[PBEsol] CrFe2Co (I-4m2) (remark: doubtful): volume = 10.2 Å³/atom
[HSE06] BaCa2Mg (P4/mmm, No. 123): bulk modulus = 15 GPa
[r2SCAN] BaSrZn2O2Se2 (P3m1): vibrational free energy (50 K) = 35 meV/atom, vibrational free energy (100 K) = 31 meV/atom, vibrational free energy (200 K) = 11 meV/atom, vibrational free energy (298 K) = -19 meV/atom, vibrational free energy (600 K) = -152 meV/atom, vibrational free energy (1000 K) = -388 meV/atom
[PBEsol] Ni6BBi2 (Fm-3m, No. 225), +0.5% uniaxial strain parallel to [110]: density of states within about 0.2 eV of the Fermi level = 0.889 states/eV per atom, energy relative to the unstrained cell = 0.035 meV/atom, uniaxial stress, positive in tension = 0.230 GPa